DFT results

Experimentally, BaSnO3 (Pm-3m) has a band gap of 3.1 eV (perovskite). With r2SCAN+D3(BJ)-ATM, we obtain for cubic BaSnO3 in Pm-3m a theoretical width of the largest electronic gap close to E_F of 1.650 eV and a theoretical E_LUMO − E_HOMO of 1.650 eV.
Calculations on NaGaO2 in R-3m (lattice fixed to that of AgGaO2) with DFT-PBEsol (remark: doubtful) yield a m_h* (harmonic average over directions) of 1.233 m₀.
With r2SCAN shifted to the HSE06 gap, we obtain for Bi2MgPdO6 in P21/c a theoretical energy difference ΔE (absorption onset minus band gap) of 0.24 eV, a photon energy at which the direct absorption coefficient reaches 10 μm⁻¹ of 2.55 eV, a direct-transition absorption coefficient α(589 nm) of 0.00 per μm and a maximum theoretical PV efficiency for a 0.5-micrometer-thick absorber (direct absorption only) of 14.5 %.
With hybrid DFT (HSE06), we obtain for a (001) slab of ZrBi in P213 (8.6 Å thick film) (remark: doubtful: it includes the strain energy of another functional's geometry) a γ_surf of 0.99 J/m2.
Calculations on a (10-10) slab of CrNb4S8 in P63/mmc (top layer half a layer of Nb, then 2 S, 2 S, CrNb2, 2 S, 2 S, 2 Nb and 2 S) with DFT (r2SCAN) yield a WF of 4.03 eV.
Calculations on Hf2TiPd4Sb4 in I-42m with DFT (r2SCAN) yield an average LO phonon energy of 25 meV.
With DFT (r2SCAN), we obtain for MoRhIr4 in Cmmm a bare Drude plasma energy of 6.08 eV, a lowest principal unscreened plasma frequency of 4.86 eV, a plasmonic figure of merit −ε′/ε″ at 633 nm of 0.35, a fraction of incident sunlight absorbed by an opaque specimen of 26 %, a luminous transmittance of a 10 nm thick film of 8 % and a width of the photon-energy range with hyperbolic dispersion of 0.00 eV.
With DFT (r2SCAN), we obtain for Sc4Ni3Al16 in P4/mmm a bare Drude plasma energy of 3.14 eV, a lowest principal unscreened plasma frequency of 2.07 eV, a lowest plasmon excitation energy of 15.88 eV, a fraction of incident sunlight absorbed by an opaque specimen of 42 %, a luminous transmittance of a 10 nm thick film of 16 % and a width of the photon-energy range with hyperbolic dispersion of 0.00 eV.
Calculations on BaPtCuAl in R3m with DFT (r2SCAN) yield a Cu quadrupolar coupling constant C_Q (absolute value) of 35.1 MHz, a maximum copper nuclear quadrupole resonance (NQR) frequency of 17.5 MHz, an electric field gradient V_zz at Al of 4.48 ×10²¹ V/m², an electric field gradient asymmetry η at the aluminum nucleus of 0.00, an Al quadrupolar coupling constant C_Q (absolute value) of 15.9 MHz and a maximum aluminum nuclear quadrupole resonance (NQR) frequency of 4.77 MHz.
Calculations on Ba3Fe4O12 in Im-3m with DFT (r2SCAN) yield a K_0 of 145 GPa.
With r2SCAN+rVV10, we obtain for the (010) surface of Sr2SnS4 in Ama2 (ending in half a plane of Sr over S, from the bulk band edges) a surface electron affinity of 1.95 eV.
With DFT (r2SCAN), we obtain for FeCoNi2 in P4/mmm a net magnetic moment μ of 1.50 μ_B/atom.